thortveitite-type scandium pyrogermanate; r2SCAN; m* of holes at 2° from the a-axis 4.1 mₑ; effective hole mass along a direction tilted 2° from the normal to the a–b plane 8.7 mₑ; hole mass along the b-axis 10 mₑ
Li₃YU₂Te₆ (space group C2/m); r2SCAN+rVV10; hole mass along the b-axis 9.6 mₑ; m* of holes at 9° from the a-axis 9.9 mₑ; effective hole mass along a direction tilted 9° from the normal to the a–b plane 23 mₑ